{"compound": "AuLaCa2", "space_group": "Cmcm, #63", "method": "DFT (r2SCAN)", "mean-field critical temperature [K]": 9.8, "Weiss temperature [K]": 9.7}
{"compound": "CoZrGe", "space_group": "P4/nmm, #129", "method": "DFT (r2SCAN)", "mean-field critical temperature [K]": 253, "Weiss temperature [K]": 253, "magnon energy bandwidth [meV]": 326}
{"compound": "MnNa6Br8", "space_group": "Fm-3m, #225", "method": "r²SCAN+U+rVV10", "mean-field critical temperature [K]": 1.0, "Weiss temperature [K]": -3.1, "magnon energy bandwidth [meV]": 0.21}
{"compound": "AuNiCs2O4", "space_group": "Fdd2, #43", "method": "r²SCAN+U+rVV10", "mean-field critical temperature [K]": 10, "Weiss temperature [K]": -11, "magnon energy bandwidth [meV]": 5.4, "maximum magnon velocity [km s⁻¹]": 4.4}
{"compound": "Cu2Br13", "space_group": "P-1, #2", "method": "r²SCAN+rVV10", "mean-field critical temperature [K]": 132, "Weiss temperature [K]": 126, "magnon energy bandwidth [meV]": 269, "maximum magnon velocity [km s⁻¹]": 3.4}
{"compound": "Ba2IrF8", "space_group": "C2/m", "method": "DFT (r2SCAN)", "mean-field critical temperature [K]": 5.4, "Weiss temperature [K]": -5.5}
{"compound": "Mn2Cs3Br8", "space_group": "R-3m, #166", "method": "DFT (r2SCAN)", "mean-field critical temperature [K]": 169, "Weiss temperature [K]": 168}
{"compound": "FeZn4Se5", "space_group": "Cm, #8", "method": "DFT (r2SCAN)", "mean-field critical temperature [K]": 258, "Weiss temperature [K]": -264}
{"compound": "URb3Cs2O6", "space_group": "C2/m, #12", "method": "DFT (r2SCAN)", "mean-field critical temperature [K]": 123, "Weiss temperature [K]": 122}
{"compound": "Ni3V2Si", "space_group": "R-3m, #166", "method": "DFT (r2SCAN)", "remark": "With all its spins parallel, the crystal lies 12 meV per spin above this order in r2SCAN, which is far less than in the model. So its spins don't follow the model, and none of these values can be relied on", "mean-field critical temperature [K]": 588, "Weiss temperature [K]": 219}
{"compound": "Sc6FeTe2", "space_group": "P-62m", "method": "DFT (r2SCAN)", "mean-field critical temperature [K]": 495, "Weiss temperature [K]": 495, "magnon energy bandwidth [meV]": 217}
{"compound": "MnOSe", "space_group": "Pnma", "method": "r²SCAN+rVV10", "mean-field critical temperature [K]": 323, "Weiss temperature [K]": 79}